Simulation summary

[r2SCAN+rVV10] C12H10N2O3 (P-1): unit cell volume (54 atoms) = 505.4 Å³
[PET-MAD-S 1.6 (machine-learned potential)] orthorhombic Ca₄MgTe₄S (Immm): unit cell volume = 590.1 Å³, number of atoms in the cell = 20
[DFT-PBEsol] tetragonal Cd₄SnS₅ (I4/mmm): unit cell volume (Z = 2) = 407.8 Å³, volume per atom = 20.39 Å³
[r2SCAN+rVV10] triclinic C₁₆H₃₂Cl₂Ga₂N₂O₂ (P-1): cell volume V (Z = 1) = 531.4 Å³
[PBE+D3] monoclinic CePO₄ (P2₁/c): unit cell volume = 302.4 Å³, number of atoms in the cell = 24
[PET-OMat-S (machine-learned potential)] monoclinic Ti₂Ni₂PtSi (P2₁/m): unit cell volume (Z = 2) = 168.4 Å³
[optB88-vdW] Li4AuCuSb2 (R3m): unit-cell volume (hexagonal axes, Z = 3) = 416.3 Å³
[DFT-r2SCAN] rhombohedral Sr₂CuGa (R3m): cell volume (hexagonal axes) = 400.7 Å³, number of atoms in the cell = 12
[MACE-MPA-0 (machine-learned potential)] tetragonal Ta₄TiCrFe₂ (P4/mmm): unit cell volume (Z = 1) = 122.3 Å³, volume per atom = 15.28 Å³
[DFT-PBE] cubic Laves phase EuPt₂: unit cell volume (24 atoms) = 473.3 Å³, volume per atom = 19.72 Å³
[optB86b-vdW] ZrSe2 (R-3m): unit-cell volume (hexagonal axes, Z = 3) = 233.8 Å³
[DFT-PBEsol] rhombohedral V₂In₂N (R-3m) (remark: doubtful: the cell may not be fully relaxed): unit-cell volume (hexagonal axes, 15 atoms) = 225.3 Å³
[PET-OMat-S (machine-learned potential)] tetragonal WGa₂OF₅ (I4mm): unit cell volume (Z = 2) = 348.5 Å³
[r2SCAN+U] tetragonal Sr₃CaMn₂FeO₁₀ (I4mm): cell volume V (34 atoms) = 398.5 Å³, volume per atom = 11.72 Å³
[DFT (LDA)] trigonal AlB₂N₃ (P-3m1): unit-cell volume (Z = 2) = 120.9 Å³
[DFT-PBEsol] triclinic In₂Ga₄As₃NSb₂ (P1) (remark: doubtful: it relaxed to a cell whose proportions differ from the given one's by over 8%): cell volume (12 atoms) = 285.1 Å³, volume per atom = 23.76 Å³